DFT results

| crystal | space group | theory | reflectivity for light of wavelength 450 nm [%] | reflectivity for light of wavelength 550 nm [%] | reflectivity for light of wavelength 633 nm [%] | reflectivity for light of wavelength 650 nm [%] |
|---|---|---|---|---|---|---|
| GaCa2SrN | P4/mmm, #123 | r2SCAN+rVV10 | 27 | 26 | 25 | 25 |
| Zr2CTe | R3m | r²SCAN | 39 | 41 | 44 | 45 |
| Ru2YSb2 | I4/mmm, #139 | r²SCAN | 38 | 44 | 45 | 45 |
| RuNb3 | Fm-3m, #225 | r²SCAN | 62 | 64 | 67 | 67 |
| Mg3RuRh2Ga3 | P-62m | r²SCAN | 56 | 54 | 56 | 56 |
| RuZrSi | Pnma, #62 | r²SCAN | 48 | 50 | 51 | 51 |
| GaAu2Y | P6_3/mmc, #194 | r²SCAN | 43 | 43 | 48 | 50 |
| GaCu5 | R32, #155 | r²SCAN | 60 | 74 | 83 | 84 |
| PdCo4Zr | F-43m, #216 | r²SCAN | 54 | 55 | 60 | 61 |
| Zn2YSi2 | I4/mmm, #139 | r²SCAN | 52 | 57 | 62 | 62 |
| Al9Ga2Ag | P4/mmm, #123 | r²SCAN | 91 | 92 | 92 | 92 |
| PdNi3Te8 | C2/m, #12 | r2SCAN+rVV10 | 52 | 57 | 57 | 58 |
| BaRhIrSb2 | I-4m2 | r2SCAN+rVV10 | 37 | 40 | 48 | 50 |
| Zn4Cu4Sr | I4/m, #87 | r²SCAN | 59 | 69 | 75 | 77 |
| In2Zn15Ca2 | R-3m, #166 | r²SCAN | 75 | 73 | 72 | 71 |
| Rh5ZrSc2Ge2 | P4/mbm, #127 | r²SCAN | 48 | 46 | 50 | 51 |